DFT results

We ran the learned potential PET-MAD, at its own relaxed structure and not DFT's on CuSnP (Pnma) and found that its volume V after geometry optimisation with a machine-learned force field is 19.80 Å3/atom, its formation energy from a machine learning potential at its own optimized geometries is -0.018 eV/atom and its machine-learned force field energy above the hull of competing phases at MLFF-optimised geometries is 73 meV/atom.
When Ba2CaY2C3 (P-1) is calculated with the learned potential PET-MAD, at its own relaxed structure and not DFT's, the volume V after geometry optimisation with a machine-learned force field is 30.10 Å3/atom, the formation energy from a machine learning potential at its own optimized geometries is -0.260 eV/atom and the machine-learned force field energy above the hull of competing phases at MLFF-optimised geometries is 46 meV/atom.
When MoGa4 (Cmmm) is calculated with the learned potential PET-MAD, at its own relaxed structure and not DFT's, the volume V after geometry optimisation with a machine-learned force field is 17.93 Å3/atom, the formation energy from a machine learning potential at its own optimized geometries is 0.172 eV/atom and the machine-learned force field energy above the hull of competing phases at MLFF-optimised geometries is 344 meV/atom.